DFT results

compound; symmetry; method; remark; result
CuPdO3; P-1; r2SCAN; -; net magnetisation per formula unit 0.00 μB
Fe5Ni; P-6m2; r2SCAN; not the ground state; net moment 13.78 μB/formula unit
PdBi2; I4/mmm; rev-vdW-DF2; -; magnetic moment 0.00 μB per formula unit
Hf4Co2Zn5; P2/m; r2SCAN; -; total spin moment per formula unit 0.00 μB
W9Si; P42/mmc; r2SCAN; -; magnetic moment 0.00 μB/formula unit
Ba2IrSi5; Amm2; r2SCAN; -; magnetic moment 0.00 μB per formula unit
InSn2As2; R-3m; vdW-DF3-opt2; -; magnetic moment 0.00 μB/formula unit
Cu3IrO5; P2/m; r2SCAN; -; net magnetic moment 0.21 μB per formula unit
Pd3NiCu2; P4/mmm; HISS; -; magnetic moment per formula unit 1.12 μB
Cr(OH)Cl2; C2/c; r²SCAN+U; -; magnetic moment 3.0 μB/formula unit
Cd2HgMnS4; R3m; BLYP; not the ground state; total spin moment per formula unit 4.99 μB
FeCo2Ga; Fm-3m; r²SCAN+rVV10; -; magnetic moment 5.12 μB per formula unit
ZrAuIn; F-43m; r2SCAN; -; magnetic moment 0.00 μB/formula unit
FePd5; Cmmm; LDA; -; net moment per formula unit 4.71 μB
ZnMn2CrO6; R3; vdW-DF-cx; another spin order may be lower; net moment 4.0 μB/formula unit
magnesium antimonide (Mg3Sb2); I-42d; r2SCAN; -; magnetic moment 0.00 μB per formula unit